r²SCAN gives LaZnO (space group R-3m) an E_form of -2.09 eV atom⁻¹.

LDA gives Ag5Si (space group P-62m, #189) (remark: doubtful: it includes the strain energy of another functional's geometry) an E_form of 0.08 eV atom⁻¹.

r²SCAN predicts that a substitutionally disordered alloy of BaZr0.5Si0.5(PO4)2 (space group C2/m, #12) has an E_form of -2.94 eV atom⁻¹.

HSEsol predicts that Sr7Ga16PoTe16Se16 (space group P2, #3) has an E_form of -0.95 eV atom⁻¹.

r2SCAN+rVV10 gives C6H7NO2 (space group P-1, #2) an E_form of -0.29 eV atom⁻¹.

PBEsol predicts that Hf2W (space group C2/m, #12) has an E_form of 0.05 eV atom⁻¹.

optB86b-vdW predicts that Y6AgAu3In2 (space group I4mm, #107) (remark: doubtful: it includes the strain energy of another functional's geometry) has an E_form of -0.69 eV atom⁻¹.

MS2 predicts that Pb3O4 (space group P4_2/mbc, #135) (remark: doubtful: it includes the strain energy of another functional's geometry) has an E_form of -1.09 eV atom⁻¹. Experiment gives it a formation enthalpy of -723.9 kJ/mol (298 K).